DFT results

Calculations on Si(Ga) in delafossite AgGaO2 (R-3m, rhombohedral) with r2SCAN with HSE06 band edges (remark: further charges may be stable) yield a charge-state transition level (0/+1) referenced to the VBM of 1.98 eV and a charge-state transition level (0/+1) under the CBM of 0.04 eV.
With r2SCAN+rVV10 with HSE06 band edges, we obtain for Sn(In) in CuIn3P2Te2 (P-4m2, tetragonal) (site 1d at 0 0 0.5, in the growth that favours it most) a formation energy for EF in the middle of the band gap of 0.60 eV.
With r2SCAN meta-GGA, we obtain for La3PtIn11 (P4/mmm, tetragonal) a D(EF) with spin-orbit interaction of 0.42 per eV per atom.
With r2SCAN+rVV10 with HSE06 band edges, we obtain for monoclinic HfSe3(001) on a cubic MgO(100) substrate a barrier height for holes going from HfSe3 to MgO of 0.706 eV and a barrier height for electrons going from MgO to HfSe3 of -5.16 eV.